Calculated properties

## HfTa5C6 (C2/m)
r2SCAN meta-GGA results
incompressibility: 324 GPa

## Ca3Ge5 (Cmcm)
r2SCAN meta-GGA results
volume-normalised absorption cross-section of a small spherical particle in water over 400–700 nm: 12 μm²/μm³
volume-normalised absorption cross-section of a small spherical particle in water over 700–1350 nm: 5.4 μm²/μm³